DFT results

Y3MnAl3Sn2 in P-62m; optPBE-vdW; volume of the unit cell 198.3 Å³; number of atoms in the cell 9
HfCoSn in P-62m, No. 189; r²SCAN; volume of the unit cell (9 atoms) 155.1 Å³
HfNb2B4 in Immm, No. 71; r²SCAN; volume of the unit cell (Z = 2) 150.5 Å³
Ba6Pd2AgAu in R3, No. 146; r²SCAN; volume of the unit cell (hexagonal axes, Z = 3) 1284 Å³; volume per atom 42.79 Å³
CsZnCdBO3Cl2 in R3; PET-OMat-S+D3(BJ) (machine-learned potential); volume of the unit cell (hexagonal axes) 675.0 Å³; number of atoms in the cell 27
HfRh2Cu in P4/mmm; r²SCAN; volume of the unit cell 58.33 Å³; number of formula units Z 1
K2YBiS4 in P2/m, No. 10; r²SCAN; volume of the unit cell 212.7 Å³; number of formula units Z 1
B2 TiRh; MACE-MPA-0 (machine-learned potential); volume of the unit cell 30.06 Å³; number of atoms in the cell 2
NaPTeO5 in P-1; r²SCAN; volume of the unit cell (16 atoms) 212.3 Å³
TlGa3Al2P6 in P3m1, No. 156; SevenNet-0 (machine-learned potential); volume of the unit cell 265.1 Å³; number of atoms in the cell 12
face-centered cubic silver; PET-OMAD-S (machine-learned potential); volume of the unit cell 66.41 Å³; number of atoms in the cell 4
TiTaIn2 in P4/mmm, No. 123; r²SCAN; volume of the unit cell (Z = 1) 76.84 Å³; volume per atom 19.21 Å³
B1 sodium bromide; vdW-DF-cx; volume of the unit cell (8 atoms) 216.1 Å³
ScIn4GaN6 in C2/m; GGA-PBEsol; volume of the unit cell (Z = 2) 283.8 Å³
GeSi3 in P3m1, No. 156; GFN1-xTB (tight binding); volume of the unit cell 90.22 Å³; number of formula units Z 1
WO2(TeO3) in P-1, No. 2; r²SCAN+D4; volume of the unit cell 192.5 Å³; number of formula units Z 2; volume per atom 13.75 Å³